Computed values

Task: estimate the a learned potential, on a structure that the potential relaxed and DFT didn't result for Ca3H3Cl [P4/nmm].
Answer: volume of the MLFF-optimized structure without DFT optimization 18.74 Å3/atom, MLFF formation energy E_form of the MLFF-optimised structure without DFT re-optimisation -1.003 eV atom⁻¹ and ΔE_MLIP vs. competing phases (MLIP-relaxed, not DFT-relaxed) 24 meV/atom

Task: estimate the r²SCAN result for La7Pt2Ag2 [Imm2].
Answer: Fermi-level density of states g(EF) in the presence of SOC 0.92 per eV per atom

Task: estimate the r²SCAN result for NdTa₇O₁₉ [P6̄c2].
Answer: high-frequency relative permittivity 5.10, ionic part of the relative permittivity 33.1, optical refractive index 2.26, birefringence magnitude 0.068, sub-bandgap reflectance 0.149 and electronic polarisability 46.3 Å³ per formula unit

Task: estimate the HSE06 result for Nb₂RuPdSn₂ [I4̄2d].
Answer: theoretical band gap 0.99 eV

Q: What does r²SCAN+rVV10 give for Ba3Sn4Bi [I4/mcm]?
A: The ρ_calc is 6.43 g/cm3, the E_hull (compound itself excluded from the hull) is 17 meV/atom, the cohesion energy is 3.69 eV atom⁻¹ and the total density of states (TDOS) at EF is 0.56 per eV per atom.

Q: What does r²SCAN shifted to the HSE06 gap give for LaCoH₆ [R3̄m]?
A: The photon energy at which the direct absorption coefficient reaches 1 μm⁻¹ is 3.48 eV, the theoretical absorption threshold measured from the band-gap energy is 0.30 eV, the photon energy at which the direct absorption coefficient reaches 10 μm⁻¹ is 3.81 eV, the linear absorption coefficient (direct transitions, 589 nm) is 0.00 per μm and the ideal solar cell efficiency η (thickness L = 0.5 μm, direct absorption) is 1.2 %.

Task: estimate the r²SCAN+rVV10 with HSE06 band edges result for monolayer GeS on As(0001) (remark: this method failed a lab check: a barrier's change between two contacts, against spectra).
Answer: electron barrier height 1.23 eV and hole barrier height 1.17 eV

Q: What does r²SCAN give for Hf₅Al₂C₃ [R3̄m]?
A: The √⟨u_c²⟩ of Hf at 298 K is 0.053 Å, the u_rms,⊥c(Hf, 298 K) is 0.051 Å, the √⟨u_c²⟩ of Al at 298 K is 0.063 Å, the u_rms,⊥c(Al, 298 K) is 0.118 Å, the √⟨u_c²⟩ of C at 298 K is 0.066 Å and the u_rms,⊥c(C, 298 K) is 0.059 Å.

Task: estimate the r²SCAN result for InGaSn [I4mm].
Answer: Fermi-level density of states g(EF) in the presence of SOC 0.41 per eV per atom

Q: What does TASK give for LiBaBO₃ [P2₁/c]?
A: The theoretical offset of the lowest direct gap above the band gap from the TASK meta-GGA is 0.00 eV.

Q: What does r²SCAN+rVV10 give for cubic Cu (100) deposited on tetragonal CaZnF₄ (001) (remark: this method failed a lab check: work of separation)?
A: The interface separation energy is 0.58 J m⁻².

Q: What does r²SCAN give for Au₃SbS₃ [R3c]?
A: The DOS effective mass md* of the conduction band is 1.4 m0, the effective DOS Nc (T = 300 K) is 4.2e+19 cm^-3, the gap to the next-higher conduction band is 0.32 eV, the hole mass is 0.81 m0, the mdh* is 0.73 m0 and the effective density of states in the valence band at 300 K is 1.6e+19 cm^-3.